Computed values

## alpha-WB [I41/amd], dilute Li solute
r2SCAN meta-GGA results
solution energy of Li: -0.49 eV
solution energy of Li at the solubility limit: -0.12 eV
change in supercell volume due to one Li atom: -2.6 Å^3